PET-OMat-S (machine-learned potential) predicts that Ti2FeCoAl8 in I4/mmm, tetragonal has a unit-cell volume of 347.5 Å³ and a number of atoms in the cell of 24.

r2SCAN predicts that Hf4AgZn in P4/mmm, tetragonal has a unit-cell volume (6 atoms) of 119.9 Å³.